First-principles data

crystal, space group, functional, colour CIELAB (L*), colour CIELAB (a*), colour CIELAB (b*), colour CIELAB (C*)
SrLaTi2O6, I-42m, r2SCAN+U, 37, -2, -7, 8